First-principles data

Formula & Space group & System & Method & Remark & Formation enthalpy [eV] \\
\hline
Li2MgHfO4 & P-4m2, #115 & neutral oxygen vacancy (VO), O-rich & DFT-r2SCAN & - & 7.26 \\
Rh3Pt & Pm-3m & neutral N interstitial, 32-atom cell, Pt-rich & DFT-r2SCAN & - & 1.54 \\
Mg2Zn3Se4Te & R3m, #160 & neutral tellurium-on-selenium antisite defect (TeSe) (site 4 of 4), 40-atom cell, from the pure elements & r²SCAN+D3(BJ) & - & 1.08 \\
InSb2Se & - & neutral indium vacancy (VIn) in a sheet, 36-atom cell, from the pure elements & BLYP & doubtful: it includes the strain energy of another functional's geometry & 1.24 \\
SnGe3O8 & Immm & neutral Ge vacancy, site 2b at 0 0.5 0.5, Ge-rich & DFT-r2SCAN & - & 11.01 \\
ZrMo2O8 & P-3m1, #164 & neutral zirconium vacancy (VZr), Zr-rich & r²SCAN+rVV10 & - & 14.23 \\
Ca4CuGa & I422, #97 & neutral gallium vacancy (VGa), 24-atom cell, from the pure elements & DFT-PBEsol & - & 1.08 \\
Y5Ir3 & P63/mcm, #193 & neutral yttrium vacancy (VY), site 4d at 1/3 2/3 0, Y-rich & DFT-r2SCAN & - & 1.81 \\
B19 VPt & - & neutral platinum vacancy (Vac_Pt), Pt-rich & DFT-r2SCAN & - & 3.47 \\
Li7NbO6 & R3, #146 & neutral niobium self-interstitial (Nb_i), 28-atom cell, from the pure elements & DFT (LDA) & doubtful: it includes the strain energy of another functional's geometry & 3.15 \\
Zr4TaNb3N8 & Amm2, #38 & neutral interstitial oxygen atom (O_i), 32-atom cell, from the pure elements & MACE-MPA-0 (machine-learned potential) & - & 0.56 \\
In7GaO12 & C2/c, #15 & neutral oxygen vacancy (VO), site 8f at 0.13 0.37 0.04, O-rich & DFT-r2SCAN & - & 4.01 \\
TaIrSi & Pnma, #62 & neutral tantalum-on-iridium antisite defect (TaIr), 24-atom cell, from the pure elements & MACE-MPA-0 (machine-learned potential) & - & 1.73 \\
LiScPb2O6 & R3, #146 & neutral oxygen self-interstitial (O_i), 40-atom cell, from the pure elements & DFT-PBEsol & - & 1.16 \\
Mo6Co6C & Fd-3m, #227 & neutral cobalt vacancy (VCo), site 32e at 0.21 0.21 0.21, Co-rich & DFT-r2SCAN & - & 1.59 \\
Co3Ga3Ge & R-3m, #166 & neutral cobalt-on-germanium antisite defect (CoGe), 28-atom cell, from the pure elements & DFT-HSE06 & doubtful: it includes the strain energy of another functional's geometry & -0.46 \\
NiAu4Cu2 & I4/mmm, #139 & neutral nickel vacancy (VNi), 28-atom cell, from the pure elements & PET-OMat-S (machine-learned potential) & - & 0.49 \\
Na4B2O5 & C2/c, #15 & neutral sodium vacancy (VNa), site 8f at 0.13 0.04 0.42, Na-rich & DFT-r2SCAN & - & 4.05 \\
C14 Nb2Ni3Si & - & neutral niobium vacancy (VNb), 36-atom cell, from the pure elements & DFT-PBEsol & - & 2.03 \\
Sr6Mg2As2Te5 & R-3m, #166 & neutral tellurium vacancy (VTe), Te-rich & r²SCAN+rVV10 & - & 4.59 \\
LiH3N3C3O3Cl & R3m & neutral O vacancy, 28-atom cell, from the pure elements & r²SCAN+D3(BJ) & doubtful: it relaxed to a cell whose proportions differ from the given one's by over 8% & 4.37 \\
MgAu5Al & P4/mmm, #123 & neutral magnesium vacancy (VMg), 28-atom cell, from the pure elements & PET-OMat-S (machine-learned potential) & - & 1.92 \\
Co5B16 & Pmma, #51 & neutral cobalt vacancy (VCo), site 4i at 0.15 0 0.43, Co-rich & DFT-r2SCAN & - & 1.89 \\
Sr2Cu4Ga3Sn & P-4m2, #115 & neutral copper vacancy (VCu) (site 1 of 3), 30-atom cell, from the pure elements & PET-OMAD-S (machine-learned potential) & - & 0.53 \\